First-principles data

Cs9Mo6Re5O40 (P1) by DFT-r2SCAN -> bulk modulus 15 GPa, G-modulus 6 GPa, Young's modulus E 16 GPa
LiPO3 (Cc) by r²SCAN+rVV10 -> bulk modulus 41 GPa, G-modulus 21 GPa, Young's modulus E 53 GPa; vs expt.: LiPO3 (amorphous): bulk modulus 35.1 GPa (293 K), Young's modulus 46.3 GPa (293 K)
Sc2Ni4PbSn (P4/mmm) by DFT-r2SCAN -> bulk modulus 133 GPa, G-modulus 51 GPa, Young's modulus E 137 GPa